Calculated properties

Cl6 H3 K1 Na2 [C2/m]
functional: hybrid DFT (HSE06)
theoretical E_g: 6.6 eV

Ba1 F6 Te1 [Fdd2]
functional: DFT (r2SCAN)
phonon free energy F_ph(50 K): 44 meV per atom
phonon free energy F_ph(100 K): 40 meV per atom
phonon free energy F_ph(200 K): 22 meV per atom
phonon free energy F_ph(298 K): -5 meV per atom
phonon free energy F_ph(600 K): -127 meV per atom
phonon free energy F_ph(1000 K): -347 meV per atom